Computed values

Calculations on AgGa6Al5 (C2/m) with r2SCAN meta-GGA yield a density of 5.27 g/cm³.
Calculations on A15 Mo3Si (Pm-3n) with r2SCAN meta-GGA yield a density of 9.00 g/cm³, an energy above competing phases of -63 meV/atom, a cohesive energy of 5.72 eV/atom and a states at Fermi level of 0.44 per eV per atom. In the lab, it shows a density of 8.97 g/cm³ (cubic, theoretical density).